{"formula": "La-Cu-Sn compound LaCuSn", "sg": "P6₃mc", "xc": "TASK", "density of states N(E) averaged over approximately EF ± 0.2 eV [states/eV per atom]": 0.146}
{"formula": "Au-Pd-Ga compound Au₂PdGa", "sg": "P4/mmm", "xc": "r²SCAN", "avg. Bader charge (Au) [e]": -0.32, "avg. Bader charge (Pd) [e]": -0.10, "avg. Bader charge (Ga) [e]": 0.73}
{"formula": "U-Ru-Ga compound URuGa", "sg": "P6̄2m", "case": "+0.75% uniaxial strain along [0001]", "xc": "PBEsol", "average volume per atom [Å³ per atom]": 17}
{"formula": "Nb₂WB₆ (niobium tungsten boride)", "sg": "R3̄m", "case": "on the lattice of Mo2WB6", "xc": "HSE06", "density of states N(E) averaged over approximately EF ± 0.2 eV [states/eV per atom]": 0.335}
{"formula": "Sr-Mg-Al compound SrMg₂Al", "sg": "Cmcm", "xc": "r²SCAN", "average Bader volume of Sr [Å^3]": 22.7, "average Bader volume of Mg [Å^3]": 17.2, "average Bader volume of Al [Å^3]": 53.0}
{"formula": "HfCoAs (hafnium cobalt arsenide)", "sg": "Pnma", "case": "electrons", "xc": "HSE06 with spin–orbit coupling", "maximum PF/τ at room temperature [×10¹⁰ W/(m K² s)]": 5.2, "maximum PF/τ at 600 K [×10¹⁰ W/(m K² s)]": 12, "maximum PF/τ at 900 K [×10¹⁰ W/(m K² s)]": 19}
{"formula": "Mo-Ni compound MoNi₃", "sg": "P6₃/mmc", "xc": "BEEF-vdW", "calculated energy band gap [eV]": 0.0}
{"formula": "Mo-Co compound MoCo₈", "sg": "I4/mmm", "xc": "r²SCAN", "unscreened intraband plasma energy [eV]": 4.38, "lowest bare plasma energy over all polarisations [eV]": 3.92, "first (lowest) plasmon energy [eV]": 12.44, "LSPR quality factor −ε′/ε″ (λ = 633 nm)": 0.10, "opaque-surface solar absorptance α_sol [%]": 35, "visible light transmission (VLT) through a 10 nm film [%]": 14}
{"formula": "CuAu-ordered Ga₂SbAs", "case": "C atom occupying an As lattice site, in the growth that favours it most", "xc": "r²SCAN+rVV10 with HSE06 band edges", "defect formation energy at the valence band maximum (q = 0) [eV]": 2.18, "defect formation energy at the valence band maximum (q = -1) [eV]": 2.19}
{"formula": "HfSe₂ (hafnium selenide)", "sg": "P3̄m1", "case": "Cl atom occupying a Se lattice site", "xc": "a hydrogen-like model (on r²SCAN+rVV10's band mass)", "remark": "a hydrogen-like estimate", "donor ionization energy ΔED from the conduction band edge [eV]": 0.01, "trap depth of the deepest defect level, relative to the nearest band edge [eV]": 0.01}
{"formula": "SrTiSi₂O₇", "sg": "Cmcm", "xc": "r²SCAN", "energy above the convex hull [meV per atom]": 13, "crystal binding energy relative to isolated atoms [eV atom⁻¹]": 6.46, "density [g/cm^3]": 3.68}
{"formula": "Sn2MnTe4", "sg": "C2/m", "xc": "r²SCAN", "density of states N(E) averaged over approximately EF ± 0.4 eV [states/eV per atom]": 0.418, "spin polarization ratio near the Fermi energy [%]": 5.09, "max. atomic spin moment ms [μ_B]": 4.309}